KGaSe2 in I-42d / DFT-PBEsol / conventional cell volume (16 atoms) 454.1 Å³
Rb2NaLuF6 in Fm-3m / DFT-r2SCAN / conventional cell volume 673.2 Å³ / number of atoms in the cell 40 / volume per atom 16.83 Å³
DyRh2Si2 in I4/mmm / DFT-r2SCAN / conventional cell volume 163.4 Å³ / number of formula units Z 2
CrRh₃O₆ (chromium rhodium oxide) in Pc, no. 7 / DFT-r2SCAN / conventional cell volume (20 atoms) 207.2 Å³
Zr₂TeSe in Pmc2₁, no. 26 / DFT-r2SCAN / conventional cell volume 183.3 Å³ / number of formula units Z 2
Y2CuHfO6 in P21/c / DFT-r2SCAN / conventional cell volume 244.0 Å³ / number of formula units Z 2
FrSb₃F₁₀ in C2/m, no. 12 / DFT-r2SCAN / conventional cell volume 561.1 Å³ / number of atoms in the cell 28
2H-tungsten diselenide in P6₃/mmc, no. 194 / rev-vdW-DF2 / conventional cell volume (Z = 2) 125.8 Å³
Cs₈Pb₇SnO₁₂ (cesium lead tin oxide) in Pm, no. 6 / DFT-HSE06 / conventional cell volume 826.0 Å³ / number of formula units Z 1 / volume per atom 29.50 Å³
KLi2As in R3m / DFT (LDA) / conventional cell volume (hexagonal axes, 12 atoms) 286.8 Å³
Al₂AsSb in Cm, no. 8 / SevenNet-l3i5 (machine-learned potential) / conventional cell volume 216.7 Å³ / number of formula units Z 2
BaSiO3 in R-3m / SCAN+rVV10 / conventional cell volume (hexagonal axes) 527.7 Å³ / number of formula units Z 9 / volume per atom 11.73 Å³